r2SCAN+rVV10 and r2SCAN predicts that MgHg3Te4 in I-42m has a peak electromechanical coupling k² of the shear thickness mode of 0.3 %, a thin-film piezo coefficient e31f (max.) of 0.10 C/m2 and a highest figure of merit for piezoelectric energy harvesting of 0.06 GPa.
r2SCAN predicts that ZnInPS in R3m has a peak electromechanical coupling k² of the shear thickness mode of 0.1 %, a thin-film piezo coefficient e31f (max.) of 0.08 C/m2 and a highest figure of merit for piezoelectric energy harvesting of 0.06 GPa.
r2SCAN predicts that α-cristobalite SiO2 has a peak electromechanical coupling k² of the shear thickness mode of 0.0 %, a thin-film piezo coefficient e31f (max.) of 0.01 C/m2 and a highest figure of merit for piezoelectric energy harvesting of 0 GPa.
r2SCAN gives Si2BP in I-42d a peak electromechanical coupling k² of the shear thickness mode of 0.3 %, a thin-film piezo coefficient e31f (max.) of 0.22 C/m2 and a highest figure of merit for piezoelectric energy harvesting of 0.5 GPa.
r2SCAN gives DyNiSb in F-43m a peak electromechanical coupling k² of the shear thickness mode of 1.3 %, a thin-film piezo coefficient e31f (max.) of 0.43 C/m2 and a highest figure of merit for piezoelectric energy harvesting of 1.0 GPa.
r2SCAN predicts that MgCd2O3 in Cc has a peak electromechanical coupling k² of the shear thickness mode of 18.6 %, a thin-film piezo coefficient e31f (max.) of 1.02 C/m2 and a highest figure of merit for piezoelectric energy harvesting of 12.9 GPa.
r2SCAN+rVV10 and r2SCAN predicts that AgCdInS3 in Cm has a peak electromechanical coupling k² of the shear thickness mode of 8.5 %, a thin-film piezo coefficient e31f (max.) of 0.47 C/m2 and a highest figure of merit for piezoelectric energy harvesting of 2.6 GPa.
r2SCAN+rVV10 and r2SCAN predicts that Ag2CdSiTeSe3 in Cm has a peak electromechanical coupling k² of the shear thickness mode of 3.0 %, a thin-film piezo coefficient e31f (max.) of 0.34 C/m2 and a highest figure of merit for piezoelectric energy harvesting of 1.2 GPa.
r2SCAN+rVV10 and r2SCAN predicts that AgInTe2 in Pna21 has a peak electromechanical coupling k² of the shear thickness mode of 0.5 %, a thin-film piezo coefficient e31f (max.) of 0.15 C/m2 and a highest figure of merit for piezoelectric energy harvesting of 0.22 GPa.